Computed values

formula & space group & system & functional & result \\
\hline
Ag4Co & I4/m & - & AM05 & net magnetic moment μ 0.33 Bohr magnetons per atom \\
Ta$_{2}$Ru & P$\bar{3}$m1 & - & WC & electronic DOS in a window of about ±0.2 eV centered on the Fermi energy 0.410 states/eV per atom \\
Mn2GeS4 & Pnma & (110) surface, ending in half a plane of Mn over 2 S, GeS2, Mn, half a plane of Mn and Mn, from the bulk band edges & DFT (r2SCAN) & CBM depth below vacuum 2.96 eV \\
CuS$_{2}$O$_{6}$F$_{2}$ & P$\bar{1}$ & - & r2SCAN+rVV10 & single-crystal elastic constant C45 1.9 GPa; single-crystal elastic constant C46 0.2 GPa; single-crystal elastic constant C56 5.4 GPa \\